{"formula": "CsCl-type SiRu", "sg": "Pm-3m", "xc": "PBEsol", "isotropically averaged linear thermal expansion coefficient (TEC) at 300 K [ppm/K]": 8.014, "Grüneisen parameter at 300 K": 2.251, "Cp(300 K) [J/(mol K)]": 44.80, "standard entropy at 298.15 K [J/(mol K)]": 47.02}
{"formula": "MgPd2Be", "sg": "P4/mmm", "case": "element: Pd", "xc": "a learned potential, harmonic, on a structure that the potential relaxed and DFT didn't", "first phononic band gap edge ratio from a machine-learned interatomic potential (upper/lower, 1 when there is no gap)": 1, "zero-point energy from a machine-learned potential [meV per atom]": 42.0, "vibrational entropy at 298 K from a machine-learning potential [J/(mol K)]": 110.0, "centroid of the Pd partial VDOS from a machine-learned force field (MLFF) [cm^-1]": 138, "one-dimensional root-mean-square displacement of palladium at 298 K (MLIP) [Å]": 0.075}
{"formula": "Pb2SnF6", "sg": "P2/c", "xc": "a learned potential, harmonic, on a structure that the potential relaxed and DFT didn't", "first phononic band gap edge ratio from a machine-learned interatomic potential (upper/lower, 1 when there is no gap)": 1.02, "zero-point energy from a machine-learned potential [meV per atom]": 32.0, "vibrational entropy at 298 K from a machine-learning potential [J/(mol K)]": 321.3}
{"formula": "KMnVO4", "sg": "I2_12_12_1", "xc": "a learned potential, harmonic, at constant volume, on a structure that the potential relaxed and DFT didn't", "harmonic vibrational heat capacity at T = 298 K using a machine-learning force field (MLFF) [J/(mol K)]": 135.1}